Calculated properties

At the r2SCAN+rVV10 level, amorphous C38Si38H24 at 1.773 g/cm³ (remark: a learned potential made the glass) shows a minimum thermal conductivity κ_min at 300 K from the Cahill model of 1.3 W/(m·K), a Cahill–Pohl κ_min(T → ∞) of 1.6 W/(m·K), a longitudinal acoustic velocity of 7.58 km/s and a transverse sound velocity of 4.73 km/s. According to r2SCAN+rVV10, amorphous Ta0.6Al0.24Ge0.16O2.18 (remark: a learned potential made the glass) has a minimum thermal conductivity κ_min at 300 K from the Cahill model of 0.84 W/(m·K), a Cahill–Pohl κ_min(T → ∞) of 0.92 W/(m·K), a longitudinal acoustic velocity of 4.43 km/s and a transverse sound velocity of 2.44 km/s. According to r2SCAN+rVV10, amorphous Ge0.47Se0.29Te0.15Sb0.09 (remark: a learned potential made the glass; its conductivities tend to be high) has a minimum thermal conductivity κ_min at 300 K from the Cahill model of 0.35 W/(m·K), a Cahill–Pohl κ_min(T → ∞) of 0.36 W/(m·K), a longitudinal acoustic velocity of 2.83 km/s and a transverse sound velocity of 1.56 km/s. According to r2SCAN+rVV10, amorphous B58N29C8H5 at 2.771 g/cm³ (remark: a learned potential made the glass) has a minimum thermal conductivity κ_min at 300 K from the Cahill model of 1.9 W/(m·K), a Cahill–Pohl κ_min(T → ∞) of 4.5 W/(m·K), a longitudinal acoustic velocity of 13.0 km/s and a transverse sound velocity of 7.84 km/s. According to r2SCAN+rVV10, amorphous As5Te49Se46 (remark: a learned potential made the glass; its conductivities tend to be high) has a minimum thermal conductivity κ_min at 300 K from the Cahill model of 0.24 W/(m·K), a Cahill–Pohl κ_min(T → ∞) of 0.24 W/(m·K), a longitudinal acoustic velocity of 2.13 km/s and a transverse sound velocity of 1.16 km/s. At the r2SCAN+rVV10 level, amorphous germanium-arsenic-tellurium (20 at.% Ge, 40 at.% As and 40 at.% Te) (remark: a learned potential made the glass; its conductivities tend to be high) shows a minimum thermal conductivity κ_min at 300 K from the Cahill model of 0.28 W/(m·K), a Cahill–Pohl κ_min(T → ∞) of 0.29 W/(m·K), a longitudinal acoustic velocity of 2.42 km/s and a transverse sound velocity of 1.33 km/s. At the r2SCAN+rVV10 level, amorphous Zr47Ti31Hf11Y11 oxide (remark: a learned potential made the glass) shows a minimum thermal conductivity κ_min at 300 K from the Cahill model of 1.1 W/(m·K), a Cahill–Pohl κ_min(T → ∞) of 1.2 W/(m·K), a longitudinal acoustic velocity of 5.69 km/s and a transverse sound velocity of 2.98 km/s. At the r2SCAN+rVV10 level, amorphous zirconium oxynitride (ZrO0.8N0.8) (remark: a learned potential made the glass) shows a minimum thermal conductivity κ_min at 300 K from the Cahill model of 1.1 W/(m·K), a Cahill–Pohl κ_min(T → ∞) of 1.2 W/(m·K), a longitudinal acoustic velocity of 6.09 km/s and a transverse sound velocity of 3.19 km/s. According to r2SCAN+rVV10, amorphous Si0.46B0.3P0.24O1.97 (remark: a learned potential made the glass) has a minimum thermal conductivity κ_min at 300 K from the Cahill model of 0.95 W/(m·K), a Cahill–Pohl κ_min(T → ∞) of 1.1 W/(m·K), a longitudinal acoustic velocity of 5.12 km/s and a transverse sound velocity of 2.94 km/s. At the r2SCAN+rVV10 level, amorphous Zn74Hf15Sn11 oxide (remark: a learned potential made the glass) shows a minimum thermal conductivity κ_min at 300 K from the Cahill model of 0.94 W/(m·K), a Cahill–Pohl κ_min(T → ∞) of 1.1 W/(m·K), a longitudinal acoustic velocity of 5.04 km/s and a transverse sound velocity of 2.49 km/s. According to r2SCAN+rVV10, amorphous CH (atomic ratio C:H = 88:12, 3.036 g/cc) (remark: a learned potential made the glass; the glass is under strong stress) has a minimum thermal conductivity κ_min at 300 K from the Cahill model of 1.9 W/(m·K), a Cahill–Pohl κ_min(T → ∞) of 6.2 W/(m·K), a longitudinal acoustic velocity of 15.9 km/s and a transverse sound velocity of 10.1 km/s. According to r2SCAN+rVV10, amorphous Sb43S57 (remark: a learned potential made the glass; its conductivities tend to be high) has a minimum thermal conductivity κ_min at 300 K from the Cahill model of 0.31 W/(m·K), a Cahill–Pohl κ_min(T → ∞) of 0.31 W/(m·K), a longitudinal acoustic velocity of 2.47 km/s and a transverse sound velocity of 1.35 km/s.